Calculated properties

Crystal; Symmetry; Functional; g(EF) [per eV per atom]
La2MnNi3As4; P-4m2; r²SCAN; 0.38
MnRu₂; Cm, No. 8; r²SCAN; 0.73
Rh₄GaSi₃; R3, No. 146; r²SCAN; 0.58
Sc₃AuZn₈; R3m, No. 160; r²SCAN; 0.45
TaCoGa; P-6m2; r²SCAN; 0.54
Sc₅HfAl₄; P4/mmm, No. 123; r²SCAN; 0.63
Ba₂PdAu₃Sb₄; P4̄m2, No. 115; r2SCAN+rVV10; 0.40
SrAu₂; Imma, No. 74; r²SCAN; 0.28
La₃Cu₂Ag; P3̄m1, No. 164; r²SCAN; 0.75
SrIr3Si7; R-3c; r²SCAN; 0.25
Zr₂Ni₉Sn; P4/mmm, No. 123; r²SCAN; 0.16
HfV₄Ru₅; P4/mmm, No. 123; r²SCAN; 0.92
VCr₃Mn₂; Cm, No. 8; r²SCAN; 0.79
Ti₁₂TaSn₃; Pmmm, No. 47; r²SCAN; 0.98
LaRhSn; Pnma, No. 62; r²SCAN; 0.29
CaLa3S4; Pm-3m; r2SCAN+rVV10; 0.42
Pd₂RhSn; P4/mmm, No. 123; r²SCAN; 1.04
Gd2Co3Ga9; Cmcm; r²SCAN; 0.35
Th₂CoB₁₀; Pbam, No. 55; r²SCAN; 0.18
La₇C₃I₁₀; P1̄, No. 2; r2SCAN+rVV10; 0.21
Sc₃As; Cmcm, No. 63; r²SCAN; 0.75
Eu₃Ag₂; P4/mbm, No. 127; r²SCAN; 0.84
HfFeCoSn; F4̄3m, No. 216; r²SCAN; 0.30
Ca3Pd8Au; R3m; r²SCAN; 0.59
Sc3SeS2; Immm; r²SCAN; 0.53
Ni₄Pt₃Zn; C2, No. 5; r²SCAN; 0.99
MnGeO; Pmn21; r²SCAN; 0.18
Co₃PdGa₄; Pmmm, No. 47; r²SCAN; 0.28
ScCd₃; P6₃/mmc, No. 194; r²SCAN; 0.56
Ta₆Mo; C2/m, No. 12; r²SCAN; 1.04
Ca2IrCuAl4; Amm2; r²SCAN; 0.38
Co2Nb9S6; P-62m; r²SCAN; 0.35